Calculated properties

Compound  Symmetry  System  Functional  Remark  Result
VFeRuAl  #216  at 600 K  r2SCAN  -  3rd-order/2nd-order force ratio in percent for thermal displacements with classical statistics 13; four-phonon share of heat-carrying phonon scattering in per cent 8; wave-like tunneling share of κ_L in percent 1
RuSi  R-3m  -  PBEsol  -  electronic DOS in a window of about ±0.4 eV centered on the Fermi energy 0.152 states/eV per atom; isotropic shear modulus μ (Hill approximation) 119.7 GPa; Young's modulus (Voigt–Reuss–Hill average) 313.9 GPa; elastic modulus C11 429.4 GPa; elastic modulus C12 186.4 GPa; elastic modulus C13 217.7 GPa
Ca4PSe2Br  #10  -  r2SCAN+rVV10 shifted to the HSE06 gap  -  refractive index n_b at 589 nm 2.49; refractive index at 589 nm at 38° to the c axis 2.52; principal refractive index at 589 nm (19° from a) 2.58
MgNbOsAl  #216  at 300 K  r2SCAN  -  Λ_median of heat-carrying phonons 45 nm; median phonon group velocity (heat-carrying modes) 2.8 km/s; median heat-carrier lifetime 14 ps
Zr3O(10-11) [R-3c] with a zirconium silicon sulfide (001) [P4/nmm] overlayer  -  -  r2SCAN+rVV10  -  separation work 2.00 J/m²; shortest interatomic distance across the interface 2.44 Å; contact potential difference Φ(ZrSiS) − Φ(Zr3O) 1.60 eV
SrTiP2O8  #12  -  PBEsol  without LO-TO splitting  highest phonon wavenumber at q = 0 (without LO–TO splitting) 1171 cm^-1
fersmite (calcium metaniobate)  -  on the r2SCAN structure  evGW0  -  calculated electronic band gap 6.1 eV
SrCo6O11  #194  -  r2SCAN+U  -  rigidity modulus 109 GPa; elastic modulus 276 GPa; ν 0.27; theoretical density 5.94 g/cm^3; bulk modulus (K) 194 GPa; universal anisotropy index (5G_V/G_R + K_V/K_R − 6) 0.08